DFT results

crystal & symmetry & theory & volume of the conventional unit cell [Å³] & number of formula units Z \\
\hline
W2F5 & C2/c & LDA & 357.0 & 4 \\